r²SCAN gives TaMo3Fe8 [P3m1] an elastic tensor component C11 of 363 GPa, an elastic tensor component C12 of 130 GPa, an elastic tensor component C13 of 121 GPa, an elastic tensor component C33 of 369 GPa, an elastic tensor component C44 of 101 GPa and an elastic tensor component C14 of 2.3 GPa.
r²SCAN predicts that the 121Sb Mössbauer spectrum of CaCuSb [P63/mmc] has an isomer shift (IS) at the Sb site relative to InSb of 2.14 mm/s, a nuclear quadrupole coupling constant of antimony of 2.17 mm/s, an electric field gradient V_zz at Sb of -4.96 ×10²¹ V/m² and a Sb-site field-gradient asymmetry parameter of 0.00.